Calculated properties

With derived from HSE06, and from the study of self-trapping (r²SCAN, with the carrier's self-interaction removed), with any spin-orbit correction, we obtain for ZnAlON [Pca21] a calculated band gap, with any spin-orbit shift, less the depth of the self-trapped hole's level of 2.85 eV.